DFT results

| compound | space group | system | functional | remark | result |
|---|---|---|---|---|---|
| La$_{21}$Fe$_{8}$Sn$_{7}$C$_{12}$ | Fm$\bar{3}$m | - | DFT (r2SCAN) | - | first-neighbor distance r(Fe–C) 1.91 Å; first-neighbor distance r(La–C) 2.63 Å; first-neighbor distance r(La–Sn) 3.40 Å |
| HfMoGe2 | R-3m | - | DFT (PBEsol) | - | lowest Γ-point phonon frequency excluding acoustic modes (imaginary reported as negative) 102.6 cm⁻¹ |
| Al(110) on top of TlI(001) | - | - | r²SCAN+rVV10 | this method failed a lab check: work of separation | ideal work of separation 0.45 J/m2 |
| VW$_{2}$Cr$_{3}$ (110) | P4/mmm | 4.2 Å thick | hybrid DFT (HSE06) | - | theoretical energy band gap 0.0 eV |